We ran r2SCAN+rVV10 on CaCm2Te4 (P2/m) and found that its hole mass 18° off the ab-plane normal is 0.72 m_e, its effective hole mass along a direction 18° from the a axis is 1.0 m_e and its m*h,b is 1.1 m_e. We ran r2SCAN+U on Li₄CuMn₃(PO₄)₄ (No. 6) and found that its principal EFG component Vzz at the Cu site is 19.0 ×10²¹ V/m², its asymmetry parameter of the electric field gradient at Cu is 0.67, its Cu quadrupolar coupling magnitude is 101 MHz and its highest Cu NQR frequency is 54.4 MHz.